First-principles data

When the O 1s core level of cubic HfO2 in Fm-3m (reference: IrO2, in space group 136) is calculated with r2SCAN, the binding energy EB (E_VBM = 0) is 528.32 eV, the binding energy shift ΔEB is -1.68 eV, the initial-state core-level shift is -3.30 eV and the screening contribution to the core-level shift is 1.63 eV. We ran HSE06 on the Ba 3d5/2 core level of Ba2TiO4 in P21/c and found that its binding energy EB (E_VBM = 0) is 773.20 eV.